Computed values

According to r²SCAN+U+rVV10, CrF3·2H2O (space group P21/c) has an electron effective mass of 2.20 m0.
According to DFT (r2SCAN), In₅GaAsP₃Sb₂ (space group P1) (remark: doubtful: the gap is so narrow that the bands may be inverted) has an electron effective mass of 0.03 m0.